DFT results

1. Ba3Mn2O3S4 [P6_3]: r²SCAN ρ 4.367 g/cm³, average nearest-neighbor distance 2.243 Å, lattice constant a 10.15 Å, cell length c 5.946 Å, avg. 1NN shell distance (Mn site) 2.217 Å
2. Rb3AcNp2S6 [C2/m]: r2SCAN+rVV10 volume magnetization μ_0M 0.26 T
3. Na2Er2B2TeO10 [P2_1/c]: r²SCAN electronic part of the relative permittivity (ε_el) 3.18, ε_ion 6.31, RI 1.78, linear birefringence 0.028, sub-gap reflectivity R 0.079, electronic part of the polarisability (α_el) 20.2 Å³ per formula unit
4. Bi4In2S9 [P-3c1], hydrogen in an interstitial position, at the allowed chemical potentials that minimize its formation energy: r2SCAN+rVV10 with HSE06 band edges formation energy (E_F = E_g/2) 0.82 eV
5. Hf3Al [Pm-3n]: HSE06 computed band-gap energy 0.0 eV
6. PtTe2 [R-3m]: r2SCAN+rVV10 stiffness matrix element C11 122 GPa, stiffness matrix element C12 49.6 GPa, stiffness matrix element C13 12.2 GPa, stiffness matrix element C33 40.3 GPa, stiffness matrix element C44 7.9 GPa, stiffness matrix element C14 2.2 GPa
7. Y (0001) in contact with LiNbO3 (11−20) (lithium niobate structure): r2SCAN+rVV10 with HSE06 band edges (remark: the interface didn't stay intact) Φ_Bn 0.46 eV
8. Ta3Ni20B6 [Fm-3m]: r²SCAN intraband plasma frequency 2.45 eV, root-mean-square Fermi velocity 1.83 ×10⁵ m/s, product of resistivity and mean free path 16.6 ×10⁻¹⁶ Ω m²
9. Rb3YCl6 [R-3]: HSE06 (remark: without LO-TO splitting) highest-frequency Γ mode without LO–TO splitting 261 1/cm
10. Li3PaTe4 [P2/c]: r2SCAN+rVV10 computed min. direct gap (incl. SOC) 0.86 eV
11. Nb2Co2SiGe [P-4m2], [001] axis strained by +2.4%, remaining dimensions unchanged: HSE06 computed lowest direct bandgap 1.896 eV, orientationally averaged effective hole mass (harmonic average) 0.584 m₀, strain energy per atom 9.035 meV per atom, longitudinal stress in uniaxial tension (+) or compression (−) 8.237 GPa
12. LiMnCrF6 [P-31c]: r2SCAN+U conduction-band effective mass parallel to the ab plane 23 m₀, m_e* along c 19 m₀
13. Mg2Ga2Se4S [P-3m1]: r2SCAN+rVV10 Bader partial charge averaged over Mg sites 1.69 e, Bader partial charge averaged over Ga sites 1.08 e, Bader partial charge averaged over Se sites -0.97 e, Bader partial charge averaged over S sites -1.68 e
14. AlZrSbO6 [P4_2nm]: r²SCAN energy above the convex hull 60 meV per atom, atomisation energy per atom 5.94 eV/atom, ρ 5.59 g/cm³, DFT+SOC formation energy -2.726 eV/atom
15. zincospiroffite (Zn2Te3O8): r²SCAN mean on-site force constant Φ_ii of Zn 140 N/m, mean on-site force constant Φ_ii of Te 437 N/m, mean on-site force constant Φ_ii of O 210 N/m
16. CrIr5 [Amm2]: PET-OMat-S (machine-learned potential) (remark: without LO-TO splitting) highest-frequency Γ mode without LO–TO splitting 261 1/cm
17. Sr3Ag2Al7(0001) [R-3m], terminated by a half-occupied layer of Al over Sr: r²SCAN vacuum work function 2.5 eV
18. Cs3NaPb4 [Cmcm], (110) surface, ending in 2 Cs over Pb: r²SCAN azimuthally averaged tensile surface stress 0.3 N/m
19. BaCa2YAu4 [R-3m]: r²SCAN average volume per atom 26 A^3/atom
20. Zr4NbC5 [R-3m]: r²SCAN formation enthalpy -0.9 eV/atom
21. Cs4HBrCl2 [P2/m]: r2SCAN+rVV10 Bader partial charge averaged over Cs sites 0.83 e, Bader partial charge averaged over H sites -0.78 e, Bader partial charge averaged over Br sites -0.82 e, Bader partial charge averaged over Cl sites -0.86 e
22. CaLaRh [P3m1]: r2SCAN+rVV10 reflectance at 450 nm 51 %, reflectance at 550 nm 49 %, reflectance at 633 nm 51 %, reflectance at 650 nm 52 %
23. In0.65Sc0.35TaO4 [P2/c], random solid solution: HSE06 band gap from the valence band maximum to the conduction band edge near k = (0.12, 0, −0.36) 5.61 eV, gap from the valence-band maximum to the conduction-band edge at zone-boundary k = (0, 0.5, 0) 5.62 eV, E_g to the CB edge at Γ 5.75 eV, band gap from the valence band maximum to the conduction band edge near k = (0.27, 0.5, −0.36) 5.76 eV, band gap from the valence band maximum to the conduction band edge near k = (0.36, 0, 0.39) 5.84 eV, band gap from the valence band maximum to the conduction band edge near k = (0.05, 0.5, −0.34) 5.85 eV
24. LaRhSi [P21/c]: r²SCAN bulk resistivity times mean free path along the axis where the product is largest 50.6 ×10⁻¹⁶ Ω m²
25. BaGaSnH [P3m1], gallium vacancy, chemical potentials set by the host's decomposition products: r2SCAN with HSE06 band edges (remark: further charges may be stable) formation energy (E_F = E_g/2) 2.01 eV
26. cubic PbTiO3 (110) deposited on trigonal CaI2 (0001): r2SCAN+rVV10 W_sep 0.256 J/m2, minimum distance across the interface d_min 3.36 Å, interface dipole 0.274 eV
27. 2H-SnS2, under +2.4% shear between [0001] and [11-20]: SCAN+rVV10 strain energy per atom 0.376 meV per atom, shearing stress 0.181 GPa
28. BaAl2Ge2 [I4/mmm], Si substituting for Ge, 1 in 10: SOGGA (remark: doubtful: it includes the strain energy of another functional's geometry) substitution energy E_sub 0.2 eV
29. NdLuSc2O6 [Pmn2_1]: a fit to the RPA's screening (on r2SCAN's bands) inverse screening length 1.45 Å⁻¹
30. BeZnS2 [Pmn2_1]: r2SCAN+SOC formation enthalpy -1.1 eV/atom
31. Cs2Mg2S3 [C2/m]: HSE06 computed band-gap energy 3.5 eV
32. MnCo5Al4 [P4/mmm]: r²SCAN relative change in magnetic moment per unit volumetric strain, (dM/M)/(dV/V) 1.82, bulk modulus under hydrostatic loading 183 GPa